Computed values

Q: What does PET-OMat-S+D3(BJ) (machine-learned potential) give for GaAlN2 [R3m]?
A: The unit cell volume (hexagonal axes) is 131.6 Å³, the number of atoms in the cell is 12 and the volume per atom is 10.96 Å³.

Task: estimate the r2SCAN result for LaOH [F-43m].
Answer: cell volume V 182.6 Å³ and number of atoms in the cell 12

Q: What does r2SCAN give for Sr6Ca2ScO9 [P-31m]?
A: The unit cell volume is 277.9 Å³ and the number of formula units Z is 1.

Task: estimate the r2SCAN result for Zr3S4 [Amm2].
Answer: unit cell volume 279.6 Å³ and number of formula units Z 2

Q: What does r2SCAN give for BaYF5 [C2/c]?
A: The unit cell volume is 418.9 Å³, the number of formula units Z is 4 and the volume per atom is 14.96 Å³.

Task: estimate the LDA result for ZnIn4P4Se [R3m].
Answer: volume of the unit cell (hexagonal axes, 30 atoms) 731.6 Å³ and volume per atom 24.39 Å³

Task: estimate the r2SCAN result for HgTl2Sb [P4/nmm].
Answer: conventional cell volume 233.8 Å³, number of formula units Z 2 and volume per atom 29.23 Å³

Task: estimate the r2SCAN result for Dy3Ga2Sn3 [P-62m].
Answer: unit cell volume 194.9 Å³ and number of formula units Z 1

Q: What does r2SCAN give for Hf32C31 [Pm-3m]?
A: The unit-cell volume is 800.1 Å³ and the number of atoms in the cell is 63.

Task: estimate the PBE+D3(BJ) result for Ga2SeS [P-3m1].
Answer: volume of the unit cell 183.7 Å³ and number of formula units Z 2

Task: estimate the PBEsol result for hcp silver [P6_3/mmc].
Answer: unit cell volume 33.38 Å³ and number of atoms in the cell 2

Q: What does PBEsol give for Y6ScGaN8 [C2/m]?
A: The unit cell volume is 426.9 Å³ and the number of formula units Z is 2.

Task: estimate the PBE+U result for RbNiZrF7 [Cmcm].
Answer: unit cell volume 604.0 Å³, number of atoms in the cell 40 and volume per atom 15.10 Å³

Task: estimate the HSE06 result for Ca6HfSe5S3 [Fmm2].
Answer: unit-cell volume 1572 Å³ and number of atoms in the cell 60

Q: What does r2SCAN give for Ti3Fe [Cmcm]?
A: The cell volume is 250.2 Å³ and the number of atoms in the cell is 16.

Q: What does LDA give for Mg4S3Te [R3m]?
A: The unit cell volume (hexagonal axes) is 595.5 Å³, the number of atoms in the cell is 24 and the volume per atom is 24.81 Å³.